Calculated properties

At the r²SCAN level, AlSbO4 in Cmmm shows an average phonon frequency of the Al atoms of 395 1/cm, an average phonon frequency of the Sb atoms of 253 1/cm and an average phonon frequency of the O atoms of 514 1/cm.

According to r²SCAN, MgAl3SiO6(BO3) in Pnma has an average phonon frequency of the Mg atoms of 351 1/cm, an average phonon frequency of the Al atoms of 437 1/cm, an average phonon frequency of the Si atoms of 605 1/cm, an average phonon frequency of the B atoms of 944 1/cm and an average phonon frequency of the O atoms of 546 1/cm.

According to r2SCAN+U, BaNiF4 in Cmc21 has an average phonon frequency of the Ba atoms of 99 1/cm, an average phonon frequency of the Ni atoms of 234 1/cm and an average phonon frequency of the F atoms of 266 1/cm.

According to r2SCAN+rVV10, Bi2SnSe4 in R-3m has an average phonon frequency of the Bi atoms of 72 1/cm, an average phonon frequency of the Sn atoms of 79 1/cm and an average phonon frequency of the Se atoms of 117 1/cm.

At the r²SCAN level, MgCu4Sn-type PrMgNi4 shows an average phonon frequency of the Pr atoms of 124 1/cm, an average phonon frequency of the Mg atoms of 222 1/cm and an average phonon frequency of the Ni atoms of 170 1/cm.

At the r²SCAN level, Zn2NBr in Pna2_1 shows an average phonon frequency of the Zn atoms of 156 1/cm, an average phonon frequency of the N atoms of 593 1/cm and an average phonon frequency of the Br atoms of 93 1/cm.

At the r²SCAN level, Rb2SiF6 in Fm-3m shows an average phonon frequency of the Rb atoms of 81 1/cm, an average phonon frequency of the Si atoms of 564 1/cm and an average phonon frequency of the F atoms of 338 1/cm.

According to r²SCAN, half-Heusler HfPdSn in F-43m has an average phonon frequency of the Hf atoms of 121 1/cm, an average phonon frequency of the Pd atoms of 157 1/cm and an average phonon frequency of the Sn atoms of 144 1/cm.

At the r²SCAN level, RbCO2N5 in Cc shows an average phonon frequency of the Rb atoms of 71 1/cm, an average phonon frequency of the C atoms of 926 1/cm, an average phonon frequency of the O atoms of 472 1/cm and an average phonon frequency of the N atoms of 732 1/cm.

At the r²SCAN level, HfFeSi in Pnma shows a mean vibrational frequency of 231 1/cm, a Debye temperature θ_D from the average phonon frequency of 443 K, a largest phonon band gap of 71 1/cm, a zero-point energy of 43.0 meV per atom and a c_v at 298 K of 0.253 J g⁻¹ K⁻¹.

According to r²SCAN, Cu6TaVS8 in P-4m2 has an average phonon frequency of the Cu atoms of 135 1/cm, an average phonon frequency of the Ta atoms of 165 1/cm, an average phonon frequency of the V atoms of 323 1/cm and an average phonon frequency of the S atoms of 279 1/cm.

At the r²SCAN level, Ca2CrN3 in P-1 shows an average phonon frequency of the Ca atoms of 206 1/cm, an average phonon frequency of the Cr atoms of 397 1/cm and an average phonon frequency of the N atoms of 480 1/cm.